{"formula": "MoBa2N2", "sg": "I4/mmm", "xc": "r²SCAN", "cell volume (10 atoms) [Å³]": 231.3}
{"formula": "SnLiRbF6", "sg": "P312", "xc": "PET-MAD-S 1.6 (machine-learned potential)", "conventional cell volume [Å³]": 151.1, "number of atoms in the cell": 9, "volume per atom [Å³]": 16.79}
{"formula": "V2CeBa3O9", "sg": "C2", "xc": "r2SCAN+U", "unit-cell volume [Å³]": 422.1, "number of atoms in the cell": 30, "volume per atom [Å³]": 14.07}
{"formula": "GaInSe2", "sg": "P3m1", "xc": "PBE+D3(BJ)", "volume of the conventional unit cell [Å³]": 214.2, "number of formula units Z": 2}
{"formula": "AlIn2Zr", "sg": "P4/mmm", "xc": "r²SCAN", "volume of the unit cell (4 atoms) [Å³]": 82.24, "volume per atom [Å³]": 20.56}
{"formula": "ordered In0.5Al0.5P", "sg": "Pna2_1", "xc": "r²SCAN", "volume of the unit cell [Å³]": 367.0, "number of atoms in the cell": 16, "volume per atom [Å³]": 22.94}
{"formula": "InSr2", "sg": "P-62m", "xc": "HSE12", "unit cell volume [Å³]": 366.9, "number of atoms in the cell": 9, "volume per atom [Å³]": 40.77}
{"formula": "PtCuAgIn", "sg": "F-43m", "xc": "r²SCAN", "volume of the conventional unit cell [Å³]": 257.6, "number of atoms in the cell": 16, "volume per atom [Å³]": 16.10}
{"formula": "AlGaBaTe4", "sg": "P4/nbm", "xc": "r²SCAN", "cell volume (Z = 2) [Å³]": 501.7}
{"formula": "GaCrTeO6", "sg": "P42nm", "xc": "r2SCAN+U", "volume of the conventional unit cell [Å³]": 187.4, "number of atoms in the cell": 18}
{"formula": "spinel Ti2LiO4", "xc": "r²SCAN", "unit-cell volume (56 atoms) [Å³]": 592.7}
{"formula": "Bi2TaNbO8", "sg": "P2", "xc": "MACE-MPA-0+D3(BJ) (machine-learned potential)", "volume of the unit cell [Å³]": 161.6, "number of formula units Z": 1, "volume per atom [Å³]": 13.47}